Computed values

[PBEsol] L12 YAl3: cell volume V (Z = 1) = 75.17 Å³
[PBEsol] Pb4Hg4S7Se [P3m1]: cell volume V = 480.0 Å³, number of atoms in the cell = 16, volume per atom = 30.00 Å³
[rMS-RPBEl] AgInSe2 [R-3m]: cell volume V (hexagonal axes) = 273.0 Å³, number of atoms in the cell = 12, volume per atom = 22.75 Å³
[rev-vdW-DF2] Na3HS [Cmcm]: cell volume V = 386.4 Å³, number of atoms in the cell = 20, volume per atom = 19.32 Å³
[PET-MAD-S 1.6+D3(BJ) (machine-learned potential)] ZnTe: cell volume V = 223.9 Å³, number of atoms in the cell = 8
[r2SCAN] Al4P3Sb [I-42m]: cell volume V = 359.8 Å³, number of formula units Z = 2
[rSCAN] In2AlAs2Sb [P3m1]: cell volume V (Z = 1) = 171.5 Å³
[BEEF-vdW] Tl2Hg3Se4 [C2/c]: cell volume V (36 atoms) = 1201 Å³
[r2SCAN] HfCu2Zn [P4/mmm]: cell volume V = 59.90 Å³, number of formula units Z = 1, volume per atom = 14.97 Å³
[PBEsol] NiMn6Pd [Pmm2] (remark: doubtful): cell volume V = 87.90 Å³, number of atoms in the cell = 8, volume per atom = 10.99 Å³
[r2SCAN] CoNiGe [P6_3/mmc]: cell volume V = 69.06 Å³, number of atoms in the cell = 6
[HSE06] Ta2Ir5RuGe4 [I4/mmm]: cell volume V (Z = 2) = 347.3 Å³, volume per atom = 14.47 Å³
[revPBE] orthorhombic BiFeO3: cell volume V = 251.6 Å³, number of atoms in the cell = 20
[r2SCAN] Al2TiO5 [P-1]: cell volume V = 149.1 Å³, number of formula units Z = 2
[optB86b-vdW] NdTe2Se [Cmcm]: cell volume V (16 atoms) = 462.7 Å³
[PBEsol] Ti4CP [I-4m2]: cell volume V = 183.8 Å³, number of atoms in the cell = 12, volume per atom = 15.32 Å³
[vdW-DF3-opt2] chalcopyrite LiInTe2: cell volume V = 531.0 Å³, number of formula units Z = 4, volume per atom = 33.19 Å³
[rigid-ion Morse (force field)] Zn2SnGeO6 [R3]: cell volume V (hexagonal axes, 30 atoms) = 306.4 Å³
[PBEsol] Ca2Pd3Bi4 [I4/mmm]: cell volume V = 888.5 Å³, number of formula units Z = 4
[vdW-DF-cx] InTe [P6_3/mmc]: cell volume V (8 atoms) = 287.9 Å³, volume per atom = 35.99 Å³
[r²SCAN+U] Ag5Ni2V3O12 [C2]: cell volume V (Z = 2) = 612.5 Å³, volume per atom = 13.92 Å³
[PET-OMAD-S (machine-learned potential)] WMo2Ta [P4/mmm]: cell volume V (4 atoms) = 63.61 Å³
[PET-MAD-S 1.6 (machine-learned potential)] Al6N2P2SbAs [P1]: cell volume V (12 atoms) = 214.2 Å³
[r2SCAN] ZnHfO3 [Pnma]: cell volume V (Z = 4) = 225.8 Å³